Calculated properties

monoclinic Cu2SiS3, substitutional bismuth on the silicon site, site fraction 1/6 / r2SCAN meta-GGA / lattice constant a: 6.354 Å / b lattice parameter: 11.14 Å / unit-cell parameter c: 6.506 Å / ⟨dNN⟩ (dopant site, 4-fold coordination): 2.644 Å / change in cell volume per atom: 3.778 %
Y3Au3Bi4 (I-43d) / r2SCAN+rVV10 (remark: without LO-TO splitting) / ω_max(Γ): 152 cm^-1
InGaZnO4 (P2/m, monoclinic), hafnium–vacancy complex (Hf_In–V_O), ordered alloy phase / HSE06 hybrid DFT / pairing energy ((Hf_In-V_O)^3+ formed from Hf_In^+ + V_O^2+, energy released on pairing): -0.44 eV / pairing energy ((Hf_In-V_O)^+ formed from Hf_In^+ + V_O^0, energy released on pairing): -0.33 eV
BaLaNO (R3m), +1% biaxial strain in the (10-10) plane / MACE-MPA-0 (machine-learned potential) / lowest zone-centre optic mode frequency (negative when imaginary): 41.45 cm^-1